{"formula": "magnesium mercury zinc selenide (MgHgZn2Se4)", "sg": "I-42m", "xc": "r2SCAN+rVV10 and r2SCAN", "remark": "signs depend on the cell's orientation", "piezoelectric strain tensor component d14 [pC/N]": 8.7, "piezoelectric strain tensor component d36 [pC/N]": 4.3}
{"formula": "Sr4SnSe5", "sg": "I4", "xc": "r2SCAN+rVV10 and r2SCAN", "remark": "signs depend on the cell's orientation", "piezoelectric strain tensor component d14 [pC/N]": 3.8, "piezoelectric strain tensor component d15 [pC/N]": -5.8, "piezoelectric strain tensor component d31 [pC/N]": -0.9, "piezoelectric strain tensor component d33 [pC/N]": -2.5}
{"formula": "CaLa3Co2O8", "sg": "Cm", "xc": "r2SCAN+U and HSE06", "remark": "signs depend on the cell's orientation", "piezoelectric strain tensor component d11 [pC/N]": 2.2, "piezoelectric strain tensor component d12 [pC/N]": -1.0, "piezoelectric strain tensor component d13 [pC/N]": -1.0, "piezoelectric strain tensor component d15 [pC/N]": 1.2, "piezoelectric strain tensor component d24 [pC/N]": -2.0, "piezoelectric strain tensor component d26 [pC/N]": 1.8}
{"formula": "TeS", "sg": "P1", "xc": "r2SCAN+rVV10 and r2SCAN", "remark": "signs depend on the cell's orientation", "piezoelectric strain tensor component d11 [pC/N]": -101, "piezoelectric strain tensor component d12 [pC/N]": 71.7, "piezoelectric strain tensor component d13 [pC/N]": 4.6, "piezoelectric strain tensor component d14 [pC/N]": 44.9, "piezoelectric strain tensor component d15 [pC/N]": -5.7, "piezoelectric strain tensor component d16 [pC/N]": 33.6}
{"formula": "GaAl3Sb4", "sg": "P-43m", "xc": "r2SCAN+rVV10 and r2SCAN", "remark": "signs depend on the cell's orientation", "piezoelectric strain tensor component d14 [pC/N]": -2.8}